Calculated properties

TiTa (P4/nmm, #129) | r²SCAN | interband contribution to ε_2 at 0.5 eV: 99 | interband contribution to ε_2 at 0.75 eV: 59 | interband contribution to ε_2 at 1 eV: 44 | interband contribution to ε_2 at 1.25 eV: 28 | interband contribution to ε_2 at 1.5 eV: 19 | interband contribution to ε_2 at 2 eV: 9.9
BaPd2InGa (P4/nmm, #129) | r²SCAN | interband contribution to ε_2 at 3 eV: 5.9 | interband contribution to ε_2 at 5 eV: 5.6
YPtAu (Cmcm, #63) | r²SCAN | interband contribution to ε_2 at 0.5 eV: 30 | interband contribution to ε_2 at 0.75 eV: 26 | interband contribution to ε_2 at 1 eV: 24 | interband contribution to ε_2 at 1.25 eV: 20 | interband contribution to ε_2 at 1.5 eV: 17 | interband contribution to ε_2 at 2 eV: 13
Zr3Au2 (P4/mmm, #123) | r²SCAN | interband contribution to ε_2 at 0.5 eV: 107 | interband contribution to ε_2 at 0.75 eV: 64 | interband contribution to ε_2 at 1 eV: 36 | interband contribution to ε_2 at 1.25 eV: 30 | interband contribution to ε_2 at 1.5 eV: 23 | interband contribution to ε_2 at 2 eV: 15
FrPdTe (C2/m, #12) | r2SCAN+rVV10 | interband contribution to ε_2 at 3 eV: 3.0 | interband contribution to ε_2 at 5 eV: 5.0
CoPt7 (Fm-3m, #225) | r²SCAN | interband contribution to ε_2 at 0.5 eV: 71 | interband contribution to ε_2 at 0.75 eV: 62 | interband contribution to ε_2 at 1 eV: 57 | interband contribution to ε_2 at 1.25 eV: 43 | interband contribution to ε_2 at 1.5 eV: 31 | interband contribution to ε_2 at 2 eV: 21
Sr5Au2In (I4/mcm, #140) | r²SCAN | interband contribution to ε_2 at 3 eV: 2.2 | interband contribution to ε_2 at 5 eV: 3.9
Fe4ZnGaC2 (P-6m2, #187) | r²SCAN | interband contribution to ε_2 at 0.5 eV: 11 | interband contribution to ε_2 at 0.75 eV: 31 | interband contribution to ε_2 at 1 eV: 28 | interband contribution to ε_2 at 1.25 eV: 25 | interband contribution to ε_2 at 1.5 eV: 27 | interband contribution to ε_2 at 2 eV: 25
CaMg2Sn3 (Cmmm, #65) | r²SCAN | interband contribution to ε_2 at 0.5 eV: 86 | interband contribution to ε_2 at 0.75 eV: 51 | interband contribution to ε_2 at 1 eV: 25 | interband contribution to ε_2 at 1.25 eV: 14 | interband contribution to ε_2 at 1.5 eV: 11 | interband contribution to ε_2 at 2 eV: 16
Ti3BBi (P6_3/mmc, #194) | r²SCAN | interband contribution to ε_2 at 3 eV: 13 | interband contribution to ε_2 at 5 eV: 12
Nb6GeSb (Pm-3, #200) | r²SCAN | interband contribution to ε_2 at 0.5 eV: 73 | interband contribution to ε_2 at 0.75 eV: 57 | interband contribution to ε_2 at 1 eV: 41 | interband contribution to ε_2 at 1.25 eV: 43 | interband contribution to ε_2 at 1.5 eV: 41 | interband contribution to ε_2 at 2 eV: 26
HoAl3 (R-3m, #166) | r²SCAN | interband contribution to ε_2 at 0.5 eV: 58 | interband contribution to ε_2 at 0.75 eV: 39 | interband contribution to ε_2 at 1 eV: 31 | interband contribution to ε_2 at 1.25 eV: 32 | interband contribution to ε_2 at 1.5 eV: 33 | interband contribution to ε_2 at 2 eV: 29
Zr3Pd2In3 (P-62m, #189) | r²SCAN | interband contribution to ε_2 at 0.5 eV: 54 | interband contribution to ε_2 at 0.75 eV: 28 | interband contribution to ε_2 at 1 eV: 30 | interband contribution to ε_2 at 1.25 eV: 43 | interband contribution to ε_2 at 1.5 eV: 37 | interband contribution to ε_2 at 2 eV: 22
Ni3IrGe2 (Pmc2_1, #26) | r²SCAN | interband contribution to ε_2 at 3 eV: 13 | interband contribution to ε_2 at 5 eV: 9.4
Hf2TiNi2 (Immm) | r²SCAN | interband contribution to ε_2 at 0.5 eV: 86 | interband contribution to ε_2 at 0.75 eV: 52 | interband contribution to ε_2 at 1 eV: 39 | interband contribution to ε_2 at 1.25 eV: 37 | interband contribution to ε_2 at 1.5 eV: 29 | interband contribution to ε_2 at 2 eV: 22
CaRu2Ge2 (Fddd) | r²SCAN | interband contribution to ε_2 at 3 eV: 12 | interband contribution to ε_2 at 5 eV: 7.2